Crystal, Space group, Method, Result
Al3As2P, I-4m2, r²SCAN, conventional cell volume 264.4 Å³; number of formula units Z 2
TeSe5, C2, GGA-PBEsol, unit cell volume (12 atoms) 304.5 Å³; volume per atom 25.37 Å³
Cu3InSb, P-6m2, GGA-PBEsol, unit cell volume 85.15 Å³; number of formula units Z 1; volume per atom 17.03 Å³
lepidocrocite (iron oxyhydroxide), Cmc21, r2SCAN+U+rVV10, volume of the unit cell (16 atoms) 147.4 Å³; volume per atom 9.210 Å³
RbPt4Ga4, I4/m, r²SCAN, cell volume (18 atoms) 362.5 Å³
TiO, P-62m, GGA-PBE, unit cell volume 62.64 Å³; number of atoms in the cell 6
HgPb3Se2Te2, R3m, GGA-PBEsol, "volume of the unit cell (hexagonal axes, 24 atoms) 703.6 Å³"
Hf2MoPt, P4/mmm, rSCAN, cell volume (4 atoms) 71.68 Å³